Simulation summary

BiS₃Sc in R3c, n-type conduction by HSE06+SOC => Seebeck coefficient at 900 K (doping 1e+18 per cm³) -660 μV/K, Seebeck coefficient at 900 K (doping 1e+19 per cm³) -462 μV/K, Seebeck coefficient at 900 K (doping 1e+20 per cm³) -268 μV/K, Seebeck coefficient at 900 K (doping 1e+21 per cm³) -95 μV/K
SbScSe₃ in R3m, n-type conduction by r²SCAN+SOC (remark: The undoped crystal's own electrons and holes change the coefficient by 10 μV/K or more up to 10¹⁸ per cm³ at 900 K, and the second set's often at heavier doping and lower temperature too. Those values hang on the gap, and on giving electrons and holes the same relaxation time. r2SCAN usually makes a gap too narrow. HSE06 gives these bands a gap of 0.98 eV) => Seebeck coefficient at 900 K (doping 1e+18 per cm³) -340 μV/K, Seebeck coefficient at 900 K (doping 1e+19 per cm³) -450 μV/K, Seebeck coefficient at 900 K (doping 1e+20 per cm³) -272 μV/K, Seebeck coefficient at 900 K (doping 1e+21 per cm³) -141 μV/K
AgAlGeO₄ in I4̄, n-type conduction by r²SCAN+SOC => Seebeck coefficient at 900 K (doping 1e+18 per cm³) -521 μV/K, Seebeck coefficient at 900 K (doping 1e+19 per cm³) -325 μV/K, Seebeck coefficient at 900 K (doping 1e+20 per cm³) -146 μV/K
CaMgP₂Se₆ in R3, n-type conduction by r²SCAN+SOC => Seebeck coefficient at 900 K (doping 1e+18 per cm³) -695 μV/K, Seebeck coefficient at 900 K (doping 1e+19 per cm³) -496 μV/K, Seebeck coefficient at 900 K (doping 1e+20 per cm³) -298 μV/K, Seebeck coefficient at 900 K (doping 1e+21 per cm³) -104 μV/K